Calculated properties

Compound & Space group & Theory & Result \\
\hline
ZnInAsS & R3m, no. 160 & r2SCAN & unit cell volume (hexagonal axes, 12 atoms) 291.5 Å³; volume per atom 24.29 Å³ \\
BaPdHg & P-6m2, no. 187 & r2SCAN & unit cell volume (3 atoms) 87.33 Å³ \\
Tl2CaBr4 & Pbam & r2SCAN+rVV10 & unit cell volume 475.3 Å³; number of formula units Z 2 \\
PtTe & R-3m, no. 166 & rev-vdW-DF2 & unit cell volume (hexagonal axes) 277.9 Å³; number of formula units Z 6 \\
Ba2CN2BrCl & Cm, no. 8 & PBEsol & unit cell volume 349.2 Å³; number of atoms in the cell 14; volume per atom 24.94 Å³ \\
Pt3Cu4Pb & P-1, no. 2 & r2SCAN & unit cell volume (8 atoms) 116.5 Å³; volume per atom 14.57 Å³ \\
TiPdAl & P-62m, no. 189 & r2SCAN & unit cell volume (9 atoms) 140.2 Å³; volume per atom 15.58 Å³ \\
Sr2MgSbO6 & R-3 & r2SCAN & unit cell volume (hexagonal axes, Z = 3) 382.5 Å³ \\
Ca8Pd3Au2 & Cmmm & r2SCAN & unit cell volume (26 atoms) 714.5 Å³ \\
Ga2Al3PAs4 & I-4m2, no. 119 & PET-OMat-S (machine-learned potential) & unit cell volume 461.1 Å³; number of atoms in the cell 20 \\
InAgO & Cmme, no. 67 & LDA & unit cell volume 205.7 Å³; number of atoms in the cell 12 \\
Fe2Co3Pd2 & C2/m, no. 12 & PBEsol & unit cell volume 168.3 Å³; number of atoms in the cell 14 \\
C6H7NO3 & P21/m & rVV10 & unit cell volume (34 atoms) 307.7 Å³; volume per atom 9.050 Å³ \\
Li3VF6 & R-3, no. 148 & PBE & unit cell volume (hexagonal axes) 652.3 Å³; number of formula units Z 6 \\
ScRuCoIn & F-43m, no. 216 & GAM & unit cell volume 260.4 Å³; number of formula units Z 4 \\
Mn4PbAs2 & R-3m, no. 166 & r2SCAN & unit cell volume (hexagonal axes, 21 atoms) 413.3 Å³; volume per atom 19.68 Å³ \\
K2VO3 & Cmcm, no. 63 & PBE+U & unit cell volume (Z = 4) 390.7 Å³; volume per atom 16.28 Å³ \\
WRu & P4/mmm, no. 123 & r2SCAN & unit cell volume 29.45 Å³; number of atoms in the cell 2 \\
Pb2Zn2Se2TeS & P3m1, no. 156 & PBEsol & unit cell volume 235.4 Å³; number of atoms in the cell 8 \\
Hf3Ru2Pt & P4/mmm & PBEsol & unit cell volume (Z = 1) 101.9 Å³ \\
YSbO4 & I41/a & r2SCAN & unit cell volume (24 atoms) 301.7 Å³ \\
BAl3P3As & P3m1 & mBEEF & unit cell volume (Z = 1) 150.3 Å³ \\
La5IrGe2 & Pbam & r2SCAN & unit cell volume 469.8 Å³; number of atoms in the cell 16; volume per atom 29.36 Å³ \\
Ti2Fe3Sn & P-3m1, no. 164 & r2SCAN & unit cell volume 86.76 Å³; number of atoms in the cell 6 \\
NbVO5 & Pmn21, no. 31 & HSE06+D3 & unit cell volume 181.0 Å³; number of atoms in the cell 14; volume per atom 12.93 Å³ \\
Ga3Al2N4P & Cm, no. 8 & HISS & unit cell volume 243.5 Å³; number of formula units Z 2; volume per atom 12.17 Å³ \\
La8PbC & P-31m, no. 162 & r2SCAN & unit cell volume 333.0 Å³; number of formula units Z 1; volume per atom 33.30 Å³ \\
Sc6Ni18Ge11 & Immm, no. 71 & r2SCAN & unit cell volume 1840 Å³; number of atoms in the cell 140; volume per atom 13.14 Å³ \\
ZrAl3-type Pd3In & I4/mmm & SOGGA & unit cell volume 247.4 Å³; number of formula units Z 4 \\
BaCa5As6 & Amm2, no. 38 & PBEsol & unit cell volume (Z = 2) 652.6 Å³ \\
ScInO3 & R-3c, no. 167 & PBEsol & unit cell volume (hexagonal axes) 367.7 Å³; number of atoms in the cell 30 \\
Ga6As5N & P31m & HSE06 & unit cell volume 245.8 Å³; number of formula units Z 1 \\